[DFT (r2SCAN)] K2Np3O12Zn (C2/m): nearest-neighbour Np–O distance = 1.86 Å, nearest-neighbour Zn–O distance = 2.03 Å, nearest-neighbour K–O distance = 2.82 Å
[HSE06 + SOC] NaCl-type PSc, holes: Seebeck coefficient S at T = 300 K and doping concentration 1e+18 cm⁻³ = -5 μV/K, Seebeck coefficient S at T = 300 K and doping concentration 1e+19 cm⁻³ = -5 μV/K, Seebeck coefficient S at T = 300 K and doping concentration 1e+20 cm⁻³ = -4 μV/K, Seebeck coefficient S at T = 300 K and doping concentration 1e+21 cm⁻³ = 2 μV/K
[DFT (r2SCAN)] EuH2K3O10Si3 (Pnma): E_f = -2.58 eV atom⁻¹
[DFT (r2SCAN)] F_i at the TiC(111)/4H-SiC(000-1) interface, areal density 3.05 × 10¹⁴ cm⁻² (remark: a lone dopant may differ; an idealized interface; this method failed its lab check on Si and Ge): ΔΦBn (doped − undoped) = 0.72 eV
[r2SCAN+rVV10] AsTe (C2): energy above the convex hull = 98 meV/atom, cohesive energy per atom = 2.69 eV atom⁻¹, mass per unit volume = 5.25 g/cc, formation enthalpy with spin-orbit coupling = 0.092 eV atom⁻¹
[r2SCAN and r2SCAN+rVV10] ordered W0.5Mo0.5Se2 (Cmm2) (remark: signs depend on the cell's orientation): Pockels coefficient r23 = 0.36 pm/V, Pockels coefficient r13 = -0.29 pm/V, Pockels coefficient r51 = -0.29 pm/V, Pockels coefficient r33 = 0.26 pm/V, Pockels coefficient r42 = 0.11 pm/V
[DFT (r2SCAN)] Mg2O3Zn (I4/mmm): splitting between the lowest and next conduction bands at the conduction band minimum = 4.70 eV, closest approach in energy of the top valence band to the next lower band around the VBM = 0.46 eV, hole effective mass in the lightest direction = 0.59 m_e, depth of the highest opposite-spin valence state below the valence band maximum = 0.00 eV, energy separation between the highest and second-highest valence bands at the VBM k-point = 0.65 eV
[r2SCAN with HSE06 band edges] O6ScY3 (Ia-3), hydrogen interstitial defect (H_i) (remark: further charges may be stable): E(+/-) - E_VBM = 3.43 eV, E_CBM - E(+/-) = 1.94 eV
[DFT (r2SCAN)] Zr3AlO (Cmcm): computed energy band gap = 0.00 eV
[hybrid DFT (HSE06)] AgAsBaS3 (P2_1/c): computed energy band gap = 2.80 eV
[DFT (r2SCAN)] AgF6KPt (P-31c): energy above the convex hull = 36 meV/atom, cohesive energy per atom = 3.51 eV atom⁻¹, mass per unit volume = 5.57 g/cc, formation enthalpy with spin-orbit coupling = -1.896 eV atom⁻¹
[r2SCAN and HSE06] Cu2O4Y (I4_1/a): highest longitudinal-optic (LO) polar mode frequency = 648 1/cm
[r2SCAN+D3(BJ)] AsF4 (P1): wavenumber of the lowest-lying optical phonon at the Brillouin zone centre (negative if imaginary) = 41.52 1/cm
[hybrid DFT (HSE06)] B5C2 (Cc): computed smallest direct band-gap energy Eg,dir = 3.85 eV
[r2SCAN+rVV10] CdCl6I2Pb3 (C2/m): atomic volume = 33.0 Å^3/atom
[DFT (r2SCAN)] Ca3GaSn12 (P4/mmm), 119Sn Mössbauer spectrum: average isomer shift relative to CaSnO3 or SnO2 = 2.65 mm/s